DFT results

| compound | space group | functional | remark | result |
|---|---|---|---|---|
| hexagonal Nb3W3Ge2Si | P-62m, #189 | GGA-PBEsol | - | unit cell volume 139.8 Å³; number of formula units Z 1 |
| orthorhombic CPb3 | Pmmn, #59 | r²SCAN | - | unit cell volume (8 atoms) 232.3 Å³ |
| hexagonal Mg3Rh2AgIn3 | P-62m, #189 | r²SCAN | - | volume of the unit cell 162.9 Å³; number of formula units Z 1 |
| tetragonal SrMg4Ag5 | P4/mmm, #123 | N12 | - | unit-cell volume (10 atoms) 199.9 Å³ |
| C40 VSi2 | P6222, #180 | r²SCAN | - | volume of the conventional unit cell (9 atoms) 112.4 Å³ |
| NASICON-type NaZr2(PO4)3 | - | r²SCAN | - | unit-cell volume (hexagonal axes) 1540 Å³; number of formula units Z 6 |
| tetragonal SrAl2NbO6 | P4/mmm, #123 | GGA-PBE | - | cell volume 101.4 Å³; number of formula units Z 1 |
| TaNbO5 | C2/m | MACE-MPA-0+D3(BJ) (machine-learned potential) | - | volume of the conventional unit cell (Z = 4) 397.2 Å³ |
| antifluorite Na2Te | - | r²SCAN+rVV10 | - | cell volume (Z = 4) 379.3 Å³ |
| trigonal MoSSe | P-3m1, #164 | PBE+D3(BJ) | - | unit cell volume 110.7 Å³; number of atoms in the cell 6 |
| rock-salt SnS | Fm-3m | r²SCAN | - | unit-cell volume (8 atoms) 195.1 Å³ |
| Cu2NiGaS4 | I-42m | r²SCAN | - | volume of the conventional unit cell 285.8 Å³; number of formula units Z 2; volume per atom 17.86 Å³ |
| VO | P4/nmm | PET-OMat-S (machine-learned potential) | doubtful: it relaxed to a cell whose proportions differ from the given one's by over 8% | unit cell volume (4 atoms) 43.16 Å³; volume per atom 10.79 Å³ |
| hexagonal Na3As | P63/mmc, #194 | r²SCAN | - | cell volume 195.6 Å³; number of atoms in the cell 8 |
| monoclinic Ca4ScGaAl2O10 | P21/c, #14 | HSE06 | - | conventional cell volume (Z = 2) 441.4 Å³ |
| monoclinic RuRhSb6 | C2/m, #12 | r²SCAN+rVV10 | - | unit cell volume 799.0 Å³; number of atoms in the cell 32; volume per atom 24.97 Å³ |
| cubic Pb2AlTaO6 | Fm-3m, #225 | r²SCAN+rVV10 | - | cell volume (Z = 4) 478.9 Å³; volume per atom 11.97 Å³ |
| rhombohedral Sc9Hf4Al7C16 | R3m, #160 | r²SCAN | - | volume of the unit cell (hexagonal axes) 1333 Å³; number of atoms in the cell 108 |
| hexagonal ZrRhB | P63/mmc, #194 | r²SCAN | - | unit cell volume 87.24 Å³; number of atoms in the cell 6; volume per atom 14.54 Å³ |
| monoclinic PtNi2 | P2/m, #10 | PET-OMat-S (machine-learned potential) | - | unit-cell volume 75.44 Å³; number of formula units Z 2 |
| trigonal LiTl2TiCl6 | P-3m1, #164 | HSE06 | - | volume of the unit cell 268.4 Å³; number of formula units Z 1 |
| KNaTeBr6 | P312 | PET-OMat-S (machine-learned potential) | - | unit cell volume (9 atoms) 350.7 Å³ |
| tetragonal LaMnSiO | P4/nmm, #129 | r²SCAN | - | conventional cell volume 147.8 Å³; number of formula units Z 2 |
| tetragonal MnNi6Cd | P4/mmm, #123 | MACE-MPA-0 (machine-learned potential) | - | cell volume (Z = 1) 97.52 Å³ |
| Na2PtTe2 | Cmc21 | GGA-PBEsol | - | cell volume V (Z = 4) 535.9 Å³ |
| triclinic Na6Be8O11 | P-1, #2 | r²SCAN | - | unit cell volume 256.8 Å³; number of atoms in the cell 25 |
| ferroelectric LiTaO3 | R3c | PET-MAD-S 1.6+D3(BJ) (machine-learned potential) | - | unit cell volume (hexagonal axes) 310.1 Å³; number of atoms in the cell 30 |
| tetragonal Sc3Ti2N3O4 | I-4m2, #119 | r²SCAN | - | conventional cell volume (Z = 2) 272.7 Å³ |
| rhombohedral In3Al2AsSb4 | R3m, #160 | r²SCAN | - | volume of the conventional unit cell (hexagonal axes) 943.2 Å³; number of formula units Z 3 |
| orthorhombic SrAg2Te2 | Pnma, #62 | r²SCAN+rVV10 | - | unit cell volume 566.2 Å³; number of atoms in the cell 20; volume per atom 28.31 Å³ |
| monoclinic TaNb2V2 | Cm, #8 | HSE06 | - | volume of the conventional unit cell (Z = 2) 161.1 Å³ |
| tetragonal Sc5P4S | I4/m, #87 | r²SCAN | - | unit-cell volume (20 atoms) 371.4 Å³; volume per atom 18.57 Å³ |